compound & symmetry & system & functional & result \\
\hline
SrCrF6 & C2/m & - & GW (G0W0 from r2SCAN) & theoretical electronic band gap 3.24 eV \\
B2 VRu & Pm-3m & no spin & DFT (r2SCAN) & incompressibility 272 GPa \\
Co1 O3 Sb1 & No. 57 & - & r2SCAN+U+rVV10 & highest magnetic moment on any atom 2.59 Bohr magnetons; magnetization 0.00 T; energy change from FM to the most stable non-FM ordering -12 meV per magnetic atom \\
GaN/In0.375Al0.5Ga0.125N, coherently strained to (0001)-oriented ZnO & - & - & HSE06 with spin–orbit coupling & conduction band discontinuity ΔEc (positive if higher in the second layer) -0.393 eV; theoretical energy gap of the first layer 3.036 eV \\
I1 O1 Pa1 & No. 166 & - & r2SCAN+rVV10 & density-of-states mass of conduction electrons 6.8 m₀; conduction-band effective DOS at room temperature 4.4e+20 per cm³; energy of the next same-spin conduction band above the lowest conduction band 0.00 eV; hole eff. mass 16 m₀; DOS effective mass m*_DOS (holes) 15 m₀; valence-band effective DOS at room temperature 1.5e+21 per cm³ \\
Ir2 La2 Pd1 & No. 12 & - & hybrid DFT (HSE06) & cell volume per atom 21.8 Å^3/atom \\
La6 P2 S3 Sb1 & No. 12 & - & r2SCAN+rVV10 & incompressibility 76 GPa \\
Bi2Sb4Se4Te5 & Cm & sheet, 1 layer & r2SCAN+D3(BJ) & mean NN distance 2.889 angstrom; out-of-plane distance between the outermost atoms 7.549 angstrom; lattice parameter a 4.194 angstrom; cell parameter along the b axis 21.76 angstrom \\
PdPt4Cu & P4/mmm & - & DFT (r2SCAN) & bandwidth of spin-wave excitations 385 meV \\
Cu3 Nb1 S1 Se3 & No. 160 & - & DFT (r2SCAN) & ωLO,max 423 1/cm \\
MoAl5 & P6322 & - & HSE06 with spin–orbit coupling & σ/τ at zero doping and T = 300 K 330 ×10¹⁸ per Ω m s; σ/τ at zero doping and T = 600 K 330 ×10¹⁸ per Ω m s; σ/τ at zero doping and T = 900 K 330 ×10¹⁸ per Ω m s \\
VWIr2 & Cmmm & - & DFT (r2SCAN) & ⟨q_Bader⟩(V) 1.19 e; ⟨q_Bader⟩(W) 0.86 e; ⟨q_Bader⟩(Ir) -1.02 e \\